Simulation summary

## trigonal BaBPO$_5$ in P3$_2$21, O self-interstitial
r2SCAN with HSE06 band edges results
(0/+) level relative to the valence band maximum: 0.67 eV
(0/+) level's depth below the conduction band minimum: 6.86 eV
(2-/0) level relative to the valence band maximum: 2.99 eV
(2-/0) level's depth below the conduction band minimum: 4.54 eV

## tetragonal Os$_2$CaAs$_2$ in I4/mmm
DFT-PBEsol results
min. optical phonon freq. at Γ (imag. as negative): 91.83 cm⁻¹
phonon-limited in-plane resistivity ρ$_{ab}$ at 300 K: 45.26 μΩ cm
c-axis ρ$_e$-ph at 300 K: 25.46 μΩ cm
electron-phonon interaction constant lambda: 0.376
electronic mean free path ℓ at 300 K: 6.338 nm